Computed values

TaNbCo₄Ga₂ [P4/mmm] | SCAN | cell volume V 103.2 Å³ | number of formula units Z 1
Hf₂Ga₃ [Cmcm] | r2SCAN+rVV10 | cell volume V 350.2 Å³ | number of atoms in the cell 20 | volume per atom 17.51 Å³